Computed values

Q: What does B3LYP give for Co3O4 (space group Fd-3m)?
A: The volume of the unit cell is 538.2 Å³ and the number of formula units Z is 8.

Task: estimate the r²SCAN+rVV10 result for the Au-Ga-Bi compound AuGaBi<sub>3</sub> (space group Ima2).
Answer: volume of the unit cell 557.2 Å³ and number of formula units Z 4